When orthorhombic NaSe$_3$TbZn [Cmcm, No. 63] is calculated with r2SCAN+rVV10 (remark: 4f moments left out), the net magnetic moment is 0.00 μB per formula unit.

We ran r2SCAN meta-GGA on orthorhombic Ag$_5$Mg$_6$Tl [Cmmm, No. 65] and found that its net magnetic moment is 0.00 μB per formula unit.

We ran r2SCAN+D4 on Sc3AsO6 [P-3] and found that its net magnetic moment is 0.00 μB per formula unit.

When cubic InLa$_3$ [Fm$\bar{3}$m, No. 225] is calculated with DFT (PBE), the net magnetic moment is 0.00 μB per formula unit.

We ran r2SCAN meta-GGA on tetragonal As$_2$CsCuNi [P4/nmm, No. 129] and found that its net magnetic moment is 0.00 μB per formula unit.

When trigonal Hf$_2$O$_6$Zr [P$\bar{3}$m1, No. 164] is calculated with r2SCAN meta-GGA, the net magnetic moment is 0.00 μB per formula unit.

When cubic ScSn$_6$Y [Fm$\bar{3}$m, No. 225] is calculated with r2SCAN meta-GGA, the net magnetic moment is 0.00 μB per formula unit.

We ran DFT (PBEsol) on orthorhombic Co$_4$Ir$_2$Ni [Imm2, No. 44] (remark: doubtful: it relaxed to a cell whose proportions differ from the given one's by over 8%; another spin order may be lower) and found that its net magnetic moment is 5.44 μB per formula unit.

When orthorhombic B$_2$K$_2$S$_5$ [Aea2, No. 41] is calculated with HSE06 hybrid DFT, the net magnetic moment is 0.00 μB per formula unit.

We ran r2SCAN meta-GGA on orthorhombic B$_5$Mn$_4$Mo [Cmcm, No. 63] and found that its net magnetic moment is 9.49 μB per formula unit.

When RbPtGa4Ge2 [P4/mmm] is calculated with r2SCAN+rVV10, the net magnetic moment is 0.00 μB per formula unit.

When trigonal Cs$_2$H$_6$InNa [P$\bar{3}$m1, No. 164] is calculated with r2SCAN meta-GGA, the net magnetic moment is 0.00 μB per formula unit.

When Mn3Pd [Pm-3m] is calculated with optB88-vdW, the net magnetic moment is 1.14 μB per formula unit.

We ran r2SCAN meta-GGA on V8MoTc2 [C2/m] and found that its net magnetic moment is 0.00 μB per formula unit.

When FeCr2SeS3 [Cm] is calculated with r2SCAN meta-GGA, the net magnetic moment is 2.00 μB per formula unit.

When orthorhombic CsF$_5$Ti [Pnma, No. 62] is calculated with r2SCAN+rVV10, the net magnetic moment is 0.00 μB per formula unit.

When orthorhombic Al$_2$B$_2$LiMoW [Cmcm, No. 63] is calculated with r2SCAN meta-GGA, the net magnetic moment is 0.00 μB per formula unit.

We ran r2SCAN meta-GGA on margarosanite (Ca$_2$O$_9$PbSi$_3$) and found that its net magnetic moment is 0.00 μB per formula unit.

We ran r2SCAN+rVV10 on tetragonal Te$_2$Y [P4/nmm, No. 129] and found that its net magnetic moment is 0.00 μB per formula unit.

When rhombohedral N$_2$NaTa [R$\bar{3}$m, No. 166] is calculated with r2SCAN+rVV10, the net magnetic moment is 0.00 μB per formula unit.

We ran r2SCAN meta-GGA on monoclinic Ag$_2$O$_4$V [C2/m, No. 12] and found that its net magnetic moment is 0.00 μB per formula unit.

We ran optB88-vdW+SOC on cubic GeIr$_2$Mn [Fm$\bar{3}$m, No. 225] (remark: another spin order may be lower) and found that its net magnetic moment is 4.68 μB per formula unit.

When hexagonal AlAs$_3$Zn$_3$ [P6$_3$mc, No. 186] is calculated with r2SCAN+rVV10, the net magnetic moment is 0.00 μB per formula unit.

We ran r2SCAN meta-GGA on tetragonal Fe$_4$P$_2$Zr [P4$_2$/mnm, No. 136] and found that its net magnetic moment is 9.37 μB per formula unit.

We ran optB86b-vdW on rhombohedral As$_2$STe$_2$ [R$\bar{3}$m, No. 166] and found that its net magnetic moment is 0.00 μB per formula unit.

We ran r2SCAN meta-GGA on monoclinic Mn$_2$S$_4$V [C2/m, No. 12] and found that its net magnetic moment is 11.00 μB per formula unit.

When tetragonal Hf$_2$InIr [P4/mmm, No. 123] is calculated with r2SCAN meta-GGA, the net magnetic moment is 0.00 μB per formula unit.

When monoclinic As$_2$NiO$_{10}$Ti$_2$ [P2$_1$/c, No. 14] is calculated with PBE+U (remark: another spin order may be lower), the net magnetic moment is 2.00 μB per formula unit.

When monoclinic F$_4$RbV [C2/c, No. 15] is calculated with r2SCAN+U, the net magnetic moment is 2.00 μB per formula unit.

We ran r2SCAN+D3 on trigonal BrCu$_6$I$_5$ [P3m1, No. 156] and found that its net magnetic moment is 0.00 μB per formula unit.

When LuFe2Ge2 [I4/mmm] is calculated with r2SCAN meta-GGA, the net magnetic moment is 5.26 μB per formula unit.

When triclinic AsMnSe$_4$ [P$\bar{1}$, No. 2] is calculated with vdW-DF-cx (remark: another spin order may be lower), the net magnetic moment is 2.29 μB per formula unit.